formula; space group; system; method; remark; bulk elastic modulus [GPa]
intermetallic Rh6CuGa5; No. 65; -; DFT (r2SCAN); -; 214
samarium aluminum germanide Sm2AlGe6; No. 12; -; DFT (r2SCAN); -; 81
RhAsS4; C2/m; -; r²SCAN+rVV10; -; 47
intermetallic CaCu5Al7; No. 44; -; DFT (r2SCAN); -; 109
Mn4In4Se5S5; Cm; -; r²SCAN+rVV10; -; 40
B2 YAl; -; -; DFT (r2SCAN); -; 66
intermetallic Sr3Al4Sn2; No. 189; -; DFT (r2SCAN); -; 45
intermetallic NiIr7; No. 139; fixed NiCu7 cell; DFT (PBEsol); -; 897
intermetallic SrIn3Al; No. 107; -; DFT (r2SCAN); -; 46
Ba3CaTe2Se2; No. 46; -; PET-MAD-S 1.6 (machine-learned potential); -; 37
barium palladium arsenide Ba2Pd8As; No. 38; -; DFT (r2SCAN); -; 102
D019 Mg3Al; -; -; DFT (r2SCAN); -; 48
Na2MoO4 (disodium molybdate); No. 70; -; DFT (r2SCAN); -; 38
LaLu8Y7O16(O2)8; No. 8; -; DFT (r2SCAN); -; 162
samarium manganese silicide SmMnSi; No. 129; -; DFT (r2SCAN); -; 81
sodium lithium copper oxide NaLi2Cu2O4; No. 12; -; DFT (r2SCAN); -; 78
RbSnTe2S; No. 2; -; DFT (PBEsol); -; 15
intermetallic Zr2NbRh; No. 123; -; MACE-MPA-0 (machine-learned potential); doubtful: the cell is unstable against strain in DFT; 139
InGa6As4Sb3; No. 8; -; MACE-MPA-0 (machine-learned potential); -; 49
C9H12N2O3; No. 2; -; r²SCAN+rVV10; -; 15
copper cobalt fluoride Cu2CoF8; No. 2; -; r²SCAN+U+rVV10; -; 58
tantalum molybdenum carbide Ta4MoC4; No. 87; -; DFT (PBEsol); -; 299
zinc indium germanide ZnInGe3; No. 8; -; DFT (PBEsol); -; 64
intermetallic W2Co5Ir5; No. 51; superlattice with a 2 + 2 repeat; SevenNet-0 (machine-learned potential); -; 255